Calculated properties

* PdO₂ (space group Pnnm), negative charge carriers (e⁻): r2SCAN + SOC (remark: The undoped crystal's own electrons and holes change the coefficient by 10 μV/K or more up to 10²⁰ per cm³ at 600 K and up to 10²⁰ at 900 K, and the second set's often at heavier doping and lower temperature too. Those values hang on the gap, and on giving electrons and holes the same relaxation time. r2SCAN usually makes a gap too narrow. HSE06 gives these bands a gap of 1.41 eV) Seebeck coefficient α for a doping density of 1e+18/cm³ at 900 K -83 μV/K, Seebeck coefficient α for a doping density of 1e+19/cm³ at 900 K -100 μV/K, Seebeck coefficient α for a doping density of 1e+20/cm³ at 900 K -233 μV/K, Seebeck coefficient α for a doping density of 1e+21/cm³ at 900 K -255 μV/K
* HfPd₂In (space group P4/mmm): optB88-vdW calculated VBM–CBM gap 0.00 eV [measured: HfPd2In (Heusler, Fm-3m): band gap = 0 eV (a metal, no gap)]
* PdSi₄P₄ (space group P1): r2SCAN phonon band centre 299 cm^-1, Debye temperature from the first moment of the phonon density of states 573 K, largest phonon DOS gap 8 cm^-1, E_ZPE 55.6 meV per atom, specific heat c_v at 298 K 0.541 J/g·K
* CsLuS₂ (space group P6₃/mmc): r2SCAN+rVV10 energy above the ground-state hull 0.0 meV per atom, energy of cohesion 5.00 eV/atom, calculated density 5.67 g cm⁻³
* VOF₂ (space group P1): r2SCAN+U energy above the ground-state hull 20 meV per atom, calculated density 3.50 g cm⁻³ [measured: VOF2 (phase not stated): density = 3.396 g/cm³ (293 K, pycnometry)]
* YScInN₃ (space group Pmmn), (010) surface plane, 4.7 Å thick film: HSE06 surface EA 1.91 eV
* LaMg2AsS5 (space group P-1): r2SCAN+rVV10 calculated minimum vertical gap between the valence and conduction bands 2.05 eV
* zinc-blende GaP (space group F-43m), Zn on Ga's site next to a vacancy of Ga: HSE06 (remark: Zn_Ga–v_Ga(0) can rearrange into a lower defect; the host may rearrange around Zn_Ga–v_Ga(0); Zn_Ga–v_Ga can rearrange into a lower defect; v_Ga can rearrange into a lower defect) complex binding energy (Fermi level at the valence band maximum, > 0 is attractive) 0.78 eV, complex binding energy (neutral defects, > 0 is attractive) 0.78 eV
* K₂Cd₂Si₂O₇ (space group P-31m): PBE0 (remark: without LO-TO splitting) highest Γ-point phonon frequency 990 cm^-1
* Sr₂MgSb₂ (space group Cmc2₁): r2SCAN and r2SCAN+rVV10 largest electro-optic tensor element r_ij 1.90 pm/V, max. electro-optic FOM (n³r) 44.5 pm/V, maximum n³r/ε with ε along the applied field 3.11 pm/V
* MgCdInBi (space group Pmmm), ε_[001] = -2.4%, uniaxial: PBEsol softest optical mode frequency at q = 0 (negative if unstable) 12.40 cm^-1
* Ba₈Sr (space group Cmcm): r2SCAN Ba–Sr nearest-neighbor distance 4.46 Å, d_NN(Ba–Ba) 4.48 Å
* LiNpSb2O8 (space group Cmmm): r2SCAN+U unsigned quadrupole coupling constant (QCC) of Sb 90.4 MHz, highest Sb NQR frequency 25.8 MHz
* DyOF (space group R-3m), N-for-O substitution: HSE06 (remark: further charges may be stable; 4f levels left out) transition level ε(3+/2+) measured from the VBM 1.44 eV, transition level ε(3+/2+) measured down from the CBM 5.22 eV, transition level ε(2+/0) measured from the VBM 2.21 eV, transition level ε(2+/0) measured down from the CBM 4.45 eV, acceptor ionization energy (0/1-) 2.42 eV, transition level ε(0/1-) measured down from the CBM 4.25 eV
* LaYO₂Te (space group I4mm), ε_biax = -2.4% in the (001) plane: BLYP directionally averaged hole effective mass (harmonic mean) 0.481 mₑ
* Ca₃Mg₃In₂Ga (space group P-62m): r2SCAN CIELAB lightness L* 82, color coordinate a* 3, CIELAB yellow-blue coordinate b* -1, CIELAB chroma 3